First-principles data

Crystal, Symmetry, Method, Remark, Result
ThCr2Si2-type GdIr2Si2, -, r2SCAN meta-GGA, -, volume of the unit cell (Z = 2) 165.5 Å³; volume per atom 16.55 Å³
Ba2STe, "R3m, #160", DFT (PBEsol), -, unit cell volume (hexagonal axes) 586.0 Å³; number of formula units Z 3; volume per atom 48.84 Å³
Rb3PdVO4, "Cmcm, #63", PBE+U, -, cell volume (Z = 4) 731.5 Å³; volume per atom 20.32 Å³
lead hafnate, "R-3, #148", HSE06 hybrid DFT, -, cell volume V (hexagonal axes) 586.5 Å³; number of atoms in the cell 30
NaLi2Zn3P3, R3m, r2SCAN+rVV10, -, "unit cell volume (hexagonal axes, Z = 3) 425.5 Å³"
Zr2MoSi2, "P4/mbm, #127", r2SCAN meta-GGA, -, conventional cell volume 171.2 Å³; number of atoms in the cell 10
1T-titanium diselenide, "P-3m1, #164", r2SCAN+rVV10, -, volume of the conventional unit cell (Z = 1) 66.24 Å³; volume per atom 22.08 Å³
ZrVTe3S5, P1, DFT (PBE), doubtful: this method may have relaxed the cell to another structure than the given one, cell volume (10 atoms) 255.5 Å³
ordered Ga0.75Al0.25Sb0.25As0.75, "P3m1, #156", r2SCAN+SOC, -, unit cell volume (8 atoms) 194.1 Å³; volume per atom 24.27 Å³
Na2Mn(SO4)F2, "Cmcm, #63", r2SCAN meta-GGA, -, conventional cell volume (40 atoms) 499.6 Å³
β-tin silicon, "I41/amd, #141", SCC-DFTB (tight binding), -, unit cell volume (4 atoms) 66.30 Å³
YMg4Rh2, "P42/mnm, #136", r2SCAN meta-GGA, -, unit cell volume (Z = 2) 274.4 Å³; volume per atom 19.60 Å³
BaRuIrB2, "I-4m2, #119", r2SCAN meta-GGA, -, volume of the unit cell 180.0 Å³; number of atoms in the cell 10
CoNi3Cu4, "P4mm, #99", MACE-MPA-0 (machine-learned potential), -, cell volume 91.83 Å³; number of atoms in the cell 8
ordered K0.5Na0.5LiSe, "P4mm, #99", DFT-LDA, -, unit-cell volume 126.0 Å³; number of atoms in the cell 6
rock-salt LiCl, Fm-3m, vdW-DF2, -, unit-cell volume 140.5 Å³; number of atoms in the cell 8
ordered Ta0.25Nb0.75N, "Cm, #8", r2SCAN meta-GGA, -, cell volume V (16 atoms) 170.4 Å³; volume per atom 10.65 Å³
ErGd4Re2C7, "Cmmm, #65", PBE+U, -, conventional cell volume 408.0 Å³; number of formula units Z 2
ZrTi3O8, "I-42m, #121", rigid-ion Morse (force field), -, volume of the unit cell 270.9 Å³; number of formula units Z 2
LaPtIn, "P-62m, #189", r2SCAN meta-GGA, -, cell volume V (Z = 3) 216.1 Å³
Co2Cu3, "R-3m, #166", DFT (PBEsol), -, "unit cell volume (hexagonal axes, 15 atoms) 164.2 Å³; volume per atom 10.95 Å³"
LaPd4In8, I4/mmm, r2SCAN meta-GGA, -, cell volume (26 atoms) 538.2 Å³
ordered SiTe0.5Se1.5, "P42nm, #102", r2SCAN+rVV10, -, unit cell volume 316.6 Å³; number of atoms in the cell 12
ordered Ga2Te2.5Se0.5, "Cm, #8", rVV10, -, unit-cell volume (20 atoms) 629.1 Å³
LiZnP, F-43m, MACE-MPA-0 (machine-learned potential), -, unit cell volume (Z = 4) 190.6 Å³; volume per atom 15.88 Å³
C10H16O5, P1, r2SCAN+rVV10, -, unit cell volume (31 atoms) 249.2 Å³; volume per atom 8.040 Å³
CoMgAl4O8, "F-43m, #216", DFT (PBEsol), -, unit cell volume 530.7 Å³; number of formula units Z 4
HfZrV4N6, "C2/m, #12", PET-OMat-S (machine-learned potential), -, volume of the conventional unit cell 240.1 Å³; number of formula units Z 2
pyrite-type platinum diarsenide, -, DFT (PBEsol), -, unit-cell volume (12 atoms) 214.2 Å³; volume per atom 17.85 Å³
YNiHgGe2, "I-4m2, #119", DFT (PBEsol), -, unit cell volume 181.7 Å³; number of formula units Z 2
BaGa4Zn3, "P4/mmm, #123", DFT (PBEsol), -, conventional cell volume (8 atoms) 157.6 Å³
PrNiIn4, "Cmcm, #63", r2SCAN meta-GGA, -, unit cell volume 542.4 Å³; number of formula units Z 4